{"formula": "CuMnAs(001) (P4/nmm) on a LiAlSi(100) (F-43m) substrate", "xc": "r2SCAN+rVV10", "shortest interfacial contact distance [Å]": 2.36, "interfacial dipole shift [eV]": -0.0239}